Computed values

Formula & Symmetry & Case & Functional & Minimum of the magnetic-ion character at the VBM and at the CBM (DMFT, 0 if gapless or if the gap is set by a wide band) [%] \\
\hline
ZrCoSn & P-62m & - & PBEsol+DMFT at 600 K with a fixed double counting & 0.00 \\
MnOs & #51 & - & r²SCAN+DMFT at 600 K with a fixed double counting & 0.00 \\
FeCoAl$_{2}$ & #123 & j: 0.7, double counting: fixed, bands: r2scan, kelvin: 600 & r²SCAN+DMFT at 600 K with J = 0.7 eV and a fixed double counting & 0.00 \\
NiAs-type CrSe & - & double counting: following, bands: pbesol, kelvin: 600 & PBEsol+DMFT at 600 K & 0.00 \\
LaNi$_{3}$Au$_{2}$ & #191 & double counting: fixed, bands: pbesol, kelvin: 600 & PBEsol+DMFT at 600 K with a fixed double counting & 0.00 \\
Sc2FeCoRu2Sb2 & P-4m2 & double counting: fixed, bands: r2scan, kelvin: 600 & r²SCAN+DMFT at 600 K with a fixed double counting & 0.00 \\
ZrNb2C2 & C2/c & - & r²SCAN+DMFT at 600 K with a fixed double counting & 0.00 \\
Mo$_{2}$Mn$_{4}$Al$_{3}$C$_{3}$ & #63 & j: 0.72, double counting: fixed, bands: r2scan, kelvin: 600 & r²SCAN+DMFT at 600 K with J = 0.72 eV and a fixed double counting & 0.00 \\
Ti4GaC3 & P63/mmc & - & r²SCAN+DMFT at 600 K with a fixed double counting & 0.00 \\
Fe$_{3}$GaSn$_{2}$ & #191 & - & PBEsol+DMFT at 600 K with a fixed double counting & 0.00 \\
NbCo2 & P4/mmm & j: 0.44, double counting: fixed, bands: r2scan, kelvin: 600 & r²SCAN+DMFT at 600 K with J = 0.44 eV and a fixed double counting & 0.00 \\
CoPd$_{2}$Se$_{2}$ & #72 & double counting: fixed, bands: r2scan, kelvin: 600 & r²SCAN+DMFT at 600 K with a fixed double counting & 0.00 \\
ThFe$_{4}$Ni$_{8}$ & #139 & double counting: fixed, kelvin: 600 & r²SCAN+DMFT at 600 K with a fixed double counting & 0.00 \\
VTc$_{2}$Ge & #225 & - & r²SCAN+DMFT at 600 K with a fixed double counting & 0.00 \\
NiAs-type FeSb & - & u: 6.8, double counting: fixed, kelvin: 600 & r²SCAN+DMFT at 600 K with U = 6.8 eV and a fixed double counting & 0.00 \\
Mn$_{2}$AlSn$_{3}$Si$_{3}$ & #107 & double counting: fixed, bands: pbesol, kelvin: 600 & PBEsol+DMFT at 600 K with a fixed double counting & 0.00 \\
CuZn$_{3}$Ti$_{4}$N$_{8}$ & #1 & double counting: fixed, bands: pbesol, kelvin: 600 & PBEsol+DMFT at 600 K with a fixed double counting & 0.00 \\
HfTi$_{7}$MnB$_{18}$ & #183 & - & r²SCAN+DMFT at 600 K with a fixed double counting & 0.00 \\
KTi2BiTe & I4mm & double counting: fixed, bands: r2scan, kelvin: 600 & r²SCAN+DMFT at 600 K with a fixed double counting & 0.00 \\
Co$_{7}$H & #166 & - & PBEsol+DMFT at 600 K with a fixed double counting & 0.00 \\
Ca$_{2}$CoPd$_{2}$Si & #12 & double counting: fixed, bands: pbesol, kelvin: 600 & PBEsol+DMFT at 600 K with a fixed double counting & 0.00 \\
FeNiIr$_{2}$ & #119 & double counting: fixed, bands: pbesol, kelvin: 600 & PBEsol+DMFT at 600 K with a fixed double counting & 0.00 \\
Cu$_{2}$Mg$_{3}$O$_{5}$ & #12 & double counting: following, bands: pbesol, kelvin: 600 & PBEsol+DMFT at 600 K & 42 \\
PdTe5 & P2/m & - & PBEsol+DMFT at 600 K with a fixed double counting & 0.00 \\